Calculated properties

compound; space group; method; remark; result
AgAlGeS₄; I-4; SOGGA; -; "volume of the conventional unit cell 301.3 Å³; number of atoms in the cell 14"
Tl₄C₂TeS; R3m; GGA-PBEsol; -; "volume of the conventional unit cell (hexagonal axes) 1181 Å³; number of atoms in the cell 48"
LiAgF₄; Cmc2₁; r²SCAN+rVV10; -; "volume of the conventional unit cell 284.4 Å³; number of atoms in the cell 24; volume per atom 11.85 Å³"
Co₃CuNi; Cm; HSE; doubtful: the cell isn't fully relaxed; volume of the conventional unit cell (10 atoms) 120.2 Å³
Mo₂TeSe; P3m1; rev-vdW-DF2; -; volume of the conventional unit cell (12 atoms) 234.5 Å³
AlBNP; P3m1; GGA-PBEsol; -; "volume of the conventional unit cell 45.89 Å³; number of formula units Z 1"
tausonite (strontium titanium trioxide); -; GGA-PBE; -; "volume of the conventional unit cell (Z = 1) 61.06 Å³; volume per atom 12.21 Å³"
CuIrI₆; C2/m; rev-vdW-DF2; -; "volume of the conventional unit cell 512.3 Å³; number of atoms in the cell 16"